Calculated properties

At the PBE+U level, Co2ReCrO6 in R3 shows a unit cell volume (hexagonal axes) of 319.8 Å³ and a number of atoms in the cell of 30. At the r²SCAN level, PbZrO4 in P21 shows a unit cell volume (12 atoms) of 152.9 Å³. According to PET-OMAD-S (machine-learned potential), CuZn in P4/mmm has a unit cell volume (Z = 1) of 24.60 Å³ and a volume per atom of 12.30 Å³. At the GGA-PBE level, HoNi4As2 in P42/mnm shows a unit cell volume of 196.7 Å³ and a number of formula units Z of 2. At the SevenNet-0 (machine-learned potential) level, InGaB2As4 in P1 shows a unit cell volume of 152.7 Å³, a number of formula units Z of 1 and a volume per atom of 19.09 Å³. At the MACE-MPA-0 (machine-learned potential) level, RbCd4P2Sb in R-3m shows a unit cell volume (hexagonal axes) of 675.4 Å³ and a number of atoms in the cell of 24. At the WC level, SrAg2Te2 in P-3m1 shows a unit cell volume (Z = 1) of 139.7 Å³. According to GGA-PBEsol, RuRhNi2 in I-4m2 has a unit cell volume (Z = 2) of 95.34 Å³.